Simulation summary

- Ba3Ag8Zn3 (Immm): r2SCAN meta-GGA resistivity–mean free path product along the worst axis 32.3 ×10⁻¹⁶ Ω m²
- rhombohedral Sc4Ni3Au (No. 166): r2SCAN meta-GGA resistivity–mean free path product along the worst axis 9.41 ×10⁻¹⁶ Ω m²
- tetragonal Y7Zn (No. 123): r2SCAN meta-GGA resistivity–mean free path product along the worst axis 75.6 ×10⁻¹⁶ Ω m²
- hcp In: r2SCAN meta-GGA resistivity–mean free path product along the worst axis 7.80 ×10⁻¹⁶ Ω m²
- LaCoP (I41md): r2SCAN meta-GGA resistivity–mean free path product along the worst axis 233 ×10⁻¹⁶ Ω m², degree of transport spin polarisation -72 %
- orthorhombic MnCr2AsO8 (No. 65): r2SCAN+U resistivity–mean free path product along the worst axis 120 ×10⁻¹⁶ Ω m², degree of transport spin polarisation 100 %
- hexagonal Zr4GaAsN2 (No. 187): r2SCAN meta-GGA resistivity–mean free path product along the worst axis 37.1 ×10⁻¹⁶ Ω m²
- tetragonal BiMnIrO6 (No. 102): r2SCAN+U resistivity–mean free path product along the worst axis 157 ×10⁻¹⁶ Ω m²
- orthorhombic Y3Ni4Ga4 (No. 71): r2SCAN meta-GGA resistivity–mean free path product along the worst axis 20.4 ×10⁻¹⁶ Ω m²
- hexagonal BaZn2Ga3 (No. 191): r2SCAN meta-GGA resistivity–mean free path product along the worst axis 11.9 ×10⁻¹⁶ Ω m²
- orthorhombic Y2SbSe (No. 59): r2SCAN+rVV10 resistivity–mean free path product along the worst axis 25.2 ×10⁻¹⁶ Ω m²
- hexagonal La3TiSb5 (No. 193): r2SCAN+rVV10 resistivity–mean free path product along the worst axis 55.7 ×10⁻¹⁶ Ω m²
- tetragonal Mg2PtIn8 (No. 123): r2SCAN meta-GGA resistivity–mean free path product along the worst axis 16.0 ×10⁻¹⁶ Ω m²
- monoclinic MnCo3B4 (No. 6): r2SCAN meta-GGA resistivity–mean free path product along the worst axis 23.3 ×10⁻¹⁶ Ω m², degree of transport spin polarisation -43 %
- tetragonal ordered ZrFeIrGa0.5Al0.5 (No. 115): r2SCAN meta-GGA resistivity–mean free path product along the worst axis 28.6 ×10⁻¹⁶ Ω m²
- monoclinic Pt2AuAl4 (No. 12): r2SCAN meta-GGA resistivity–mean free path product along the worst axis 28.9 ×10⁻¹⁶ Ω m²
- orthorhombic PuWC2 (No. 62): r2SCAN meta-GGA resistivity–mean free path product along the worst axis 310 ×10⁻¹⁶ Ω m²
- orthorhombic Ca3Mg4Pd4 (No. 71): r2SCAN meta-GGA resistivity–mean free path product along the worst axis 24.2 ×10⁻¹⁶ Ω m²
- Ba2PtGa3 (Fmmm): r2SCAN meta-GGA resistivity–mean free path product along the worst axis 60.5 ×10⁻¹⁶ Ω m²
- ZrCo2GaAl4 (I4/mmm): r2SCAN meta-GGA resistivity–mean free path product along the worst axis 48.8 ×10⁻¹⁶ Ω m², degree of transport spin polarisation 6 %
- orthorhombic Ca5YGa6 (No. 71): r2SCAN meta-GGA resistivity–mean free path product along the worst axis 18.5 ×10⁻¹⁶ Ω m²
- orthorhombic LaPt3Al5 (No. 62): r2SCAN meta-GGA resistivity–mean free path product along the worst axis 33.3 ×10⁻¹⁶ Ω m²
- orthorhombic Nb3Ni (No. 65): r2SCAN meta-GGA resistivity–mean free path product along the worst axis 11.1 ×10⁻¹⁶ Ω m²
- hexagonal HfRhIn (No. 189): r2SCAN meta-GGA resistivity–mean free path product along the worst axis 44.7 ×10⁻¹⁶ Ω m², degree of transport spin polarisation 29 %
- CaScSn2 (Amm2): r2SCAN meta-GGA resistivity–mean free path product along the worst axis 46.6 ×10⁻¹⁶ Ω m²
- AuSn3 (I-42m): r2SCAN meta-GGA resistivity–mean free path product along the worst axis 31.0 ×10⁻¹⁶ Ω m²
- CuMnTe4 (P2/m): r2SCAN+rVV10 resistivity–mean free path product along the worst axis 26.2 ×10⁻¹⁶ Ω m², degree of transport spin polarisation 63 %
- monoclinic Sc3Te2S2 (No. 12): r2SCAN meta-GGA resistivity–mean free path product along the worst axis 51.6 ×10⁻¹⁶ Ω m²
- hexagonal ScTa4S8 (No. 194): r2SCAN meta-GGA resistivity–mean free path product along the worst axis 91.1 ×10⁻¹⁶ Ω m²
- rhombohedral Eu3TcO6 (No. 148): r2SCAN meta-GGA resistivity–mean free path product along the worst axis 122 ×10⁻¹⁶ Ω m², degree of transport spin polarisation 100 %
- tetragonal CaLa2SnN (No. 123): r2SCAN+rVV10 resistivity–mean free path product along the worst axis 24.4 ×10⁻¹⁶ Ω m²
- CuGa5 (Cmmm): r2SCAN meta-GGA resistivity–mean free path product along the worst axis 10.6 ×10⁻¹⁶ Ω m²